## Zr4Cu3Ge8 (P-42m)
r2SCAN meta-GGA results
unit cell volume: 259.8 Å³
number of formula units Z: 1
volume per atom: 17.32 Å³

## NbY6S12 (R-3)
DFT (PBEsol) results
unit cell volume (hexagonal axes): 1285 Å³
number of formula units Z: 3